FeMo₂Mn (space group F4̄3m); MS2 (remark: doubtful); volume of the unit cell 217.2 Å³; number of atoms in the cell 16; volume per atom 13.58 Å³
Hf₄Ga₂CN (space group P3̄m1); r²SCAN; volume of the unit cell 126.3 Å³; number of formula units Z 1; volume per atom 15.79 Å³
TaNiGe (space group Pnma); OFR2; volume of the unit cell 166.1 Å³; number of atoms in the cell 12; volume per atom 13.84 Å³
BaHgAsH (space group P4/nmm); optB88-vdW; volume of the unit cell 181.7 Å³; number of formula units Z 2; volume per atom 22.71 Å³
Mg₃Ag₅ (space group C222); PET-OMAD-S (machine-learned potential); volume of the unit cell (16 atoms) 276.6 Å³
YAl₂ (space group P6/mmm); GGA-PBEsol; volume of the unit cell (3 atoms) 61.47 Å³
Lu₄MnS₇ (space group Cm); r²SCAN; volume of the unit cell 500.2 Å³; number of formula units Z 2
rock-salt SnP (space group Fm-3m); GGA-PBEsol; volume of the unit cell 167.6 Å³; number of formula units Z 4; volume per atom 20.95 Å³